Calculated properties

r2SCAN with HSE06's shift run on amorphous Ge0.36Si0.27Te0.21Se0.16 (remark: a learned potential made the glass; this method failed a lab check: Tauc gap, between like materials) finished: calculated Tauc bandgap Eg = 0.766 eV
r2SCAN with HSE06's shift run on amorphous silicon aluminum oxynitride (Al/(Si+Al) = 0.35, N/(N+O) = 0.22) (remark: a learned potential made the glass) finished: calculated Tauc bandgap Eg = 5.819 eV, refractive index at 633 nm = 1.672